* orthorhombic BaSn3Te4 (Cmmm, no. 65): r2SCAN+rVV10 me* 0.16 m_0
* monoclinic TlCoZrS3 (P21/m, no. 11): DFT (r2SCAN) me* 0.93 m_0
* monoclinic Ga2Al4Sb5As (Cm, no. 8): DFT (r2SCAN) me* 0.20 m_0
* monoclinic Ta3SCl7 (Cm, no. 8): r2SCAN+rVV10 me* 3.80 m_0
* triclinic C24H20O10S2 (P-1, no. 2): r2SCAN+rVV10 me* 8.20 m_0
* orthorhombic (NH4)4(CO3)(HCO3)2·H2O (Fmm2, no. 42): r2SCAN+rVV10 me* 0.65 m_0
* orthorhombic C4H3N3O (Pna21, no. 33): r2SCAN+rVV10 me* 3.50 m_0
* InGaAl5P7 (R3m), +2% biaxial strain in the (0001) plane: DFT-PBEsol me* 0.35 m_0